DFT results

According to DFT-r2SCAN, Ba2TaNbO6 [Fm-3m] (remark: The state that began with all its spins parallel has lost its moments, and lies 1.3 meV per spin above this order in r2SCAN, which is far less than parallel spins do in the model. So its spins don't follow the model, and none of these values can be relied on) has a Curie Weiss temperature of -128 K.
At the DFT-r2SCAN level, Li4Re3O8 [R-3m] shows a Curie Weiss temperature of -314 K.
According to r2SCAN+U, Cu3Mn2F12·12H2O [P-1] has a Curie Weiss temperature of -3.4 K.
According to r2SCAN+U, Na2Ni3F8 [C2/m] has a Curie Weiss temperature of 13 K.
At the r2SCAN+U level, Ba2Cu(OH)6 [P21/c] shows a Curie Weiss temperature of -0.57 K.
According to DFT-r2SCAN, FeSc2S4 [Fd-3m] has a Curie Weiss temperature of -77 K. Experimentally, FeSc2S4 (Fd-3m) has a Curie-Weiss temperature of -45 K (spinel, approximate value).
At the DFT-r2SCAN level, Ca2Ag2IrO6 [C2/m] shows a Curie Weiss temperature of -59 K.
At the DFT-r2SCAN level, KAgInF6 [C2] shows a Curie Weiss temperature of 1.2 K.
According to DFT-r2SCAN, CuAlTeO6 [P42nm] has a Curie Weiss temperature of -112 K.
At the r2SCAN+rVV10 level, Hg3MnS4 [Pmn21] shows a Curie Weiss temperature of -75 K.
At the r2SCAN+U level, Ba2CrO4 [P21/c] shows a Curie Weiss temperature of -1.9 K.
According to r2SCAN+U, CuSO4·3H2O [Cc] has a Curie Weiss temperature of -0.39 K.
According to r2SCAN+rVV10, OsCl4 [Cmmm] has a Curie Weiss temperature of -69 K.